DFT results

- CdHg2ZnTe4 (space group I-4, tetragonal), -1.6% biaxial strain parallel to (001): DFT-PBEsol strain-induced change in total energy 2.534 meV per atom, avg. in-plane stress (+ = tension) -0.752 GPa
- SrAg5(0001)/NiSi3P4(101) junction: r²SCAN+rVV10 minimum atom–atom distance between film and substrate 2.46 angstrom, interfacial dipole shift -1.90 eV